DFT results

C₃Nb₂Ta₂ (#166)
functional: optB88-vdW
density of states within about 0.2 eV of the Fermi level: 0.360 states/eV per atom